{"compound": "AlAuLi", "space_group": "P-6m2", "method": "r²SCAN", "volume of the unit cell (3 atoms) [Å³]": 49.29}
{"compound": "BaBeNpN3", "space_group": "Cmcm", "method": "r²SCAN", "unit cell volume [Å³]": 360.0, "number of formula units Z": 4, "volume per atom [Å³]": 15.00}
{"compound": "CaBa2Te3", "space_group": "P-3m1", "method": "r²SCAN+rVV10", "unit cell volume (6 atoms) [Å³]": 235.2, "volume per atom [Å³]": 39.20}
{"compound": "BaMnSn2", "space_group": "I4/mmm", "method": "BLYP", "unit cell volume [Å³]": 537.0, "number of formula units Z": 4}
{"compound": "Mg5SnSe4Te2", "space_group": "P3m1", "method": "r²SCAN", "unit cell volume [Å³]": 364.1, "number of atoms in the cell": 12, "volume per atom [Å³]": 30.34}
{"compound": "Ca2NaC6S2", "space_group": "R3m", "method": "PBEsol", "volume of the conventional unit cell (hexagonal axes) [Å³]": 503.2, "number of atoms in the cell": 33, "volume per atom [Å³]": 15.25}
{"compound": "Li2O", "space_group": "Pn-3m", "method": "SevenNet-l3i5 (machine-learned potential)", "cell volume V (Z = 2) [Å³]": 74.52}
{"compound": "Ru7Rh", "space_group": "P-6m2", "method": "r²SCAN", "unit cell volume [Å³]": 108.1, "number of formula units Z": 1, "volume per atom [Å³]": 13.52}